Computed values

With r2SCAN, we obtain for Sr2Pt3CuSi4 [P-4m2] a nearest neighbours (Pt–Si) of 2.46 Å, a nearest neighbours (Cu–Si) of 2.47 Å and a nearest neighbours (Sr–Si) of 3.27 Å. With r2SCAN, we obtain for Hf4Ru5In [P4/mmm] a nearest neighbours (Hf–Ru) of 2.73 Å and a nearest neighbours (Ru–In) of 2.82 Å.